| formula | symmetry | case | method | remark | defect formation enthalpy with the Fermi energy at midgap [eV] |
|---|---|---|---|---|---|
| Ag5(PO4)Se | P4/nmm, no. 129 | Sm on the Ag site, site 2c at 0.25 0.25 0.03, in the growth that favours it most | r²SCAN with HSE06 band edges | further charges may be stable | 3.25 |
| Bi<sub>12</sub>SiO<sub>20</sub> | I23, no. 197 | point defect V<sub>Bi</sub>, in the growth limit that most favours this defect | r²SCAN with HSE06 band edges | - | 1.87 |
| ordered SiSe<sub>0.5</sub>S<sub>1.5</sub> | Cm, no. 8 | point defect Al<sub>Si</sub>, in the growth limit that most favours this defect | r²SCAN+rVV10 with HSE06 band edges | further charges may be stable | 0.35 |
| ThNBr | P4/nmm, no. 129 | point defect Se<sub>Br</sub>, in the growth limit that most favours this defect | r²SCAN+rVV10 with HSE06 band edges | further charges may be stable | 0.27 |
| Ca<sub>2</sub>Al<sub>2</sub>Hf<sub>2</sub>O<sub>9</sub> | Pbcn, no. 60 | point defect Er<sub>Ca</sub>, in the growth limit that most favours this defect | r²SCAN with HSE06 band edges | - | -0.83 |
| In<sub>3</sub>PO<sub>4</sub> | P6<sub>3</sub>, no. 173 | point defect Cd<sub>In</sub>, in the growth limit that most favours this defect | r²SCAN with HSE06 band edges | further charges may be stable | 0.52 |
| AgCuIn<sub>2</sub>S<sub>4</sub> | I-42m, no. 121 | point defect V<sub>Cu</sub>, in the growth limit that most favours this defect | r²SCAN with HSE06 band edges | - | 0.47 |
| Ga(IO<sub>3</sub>)<sub>3</sub> | P6<sub>3</sub>, no. 173 | point defect O<sub>i</sub>, chemical potentials set by the host's decomposition products | r²SCAN with HSE06 band edges | - | 1.68 |
| Sc<sub>4</sub>In<sub>2</sub>O<sub>9</sub> | P-3c1, no. 165 | point defect Cl<sub>O</sub>, Wyckoff 6f, x = 0.31, y = 0, z = 0.25, most favourable chemical potentials for this defect | r²SCAN with HSE06 band edges | - | 1.64 |
| calcium ferrite-type MgAl2O4 | Pnma | Li on Mg's site, in the growth that favours it most | r²SCAN with HSE06 band edges | further charges may be stable | -0.73 |
| AlWO<sub>4</sub> | C2/m, no. 12 | point defect Cl<sub>O</sub>, Wyckoff 4i, x = 0.1, y = 0, z = 0.8, growth conditions giving the defect its lowest formation energy | r²SCAN with HSE06 band edges | further charges may be stable | 2.13 |
| Mg<sub>3</sub>V<sub>2</sub>O<sub>8</sub> | R-3m, no. 166 | point defect Tm<sub>Mg</sub>, in the growth limit that most favours this defect | r²SCAN with HSE06 band edges | - | 0.72 |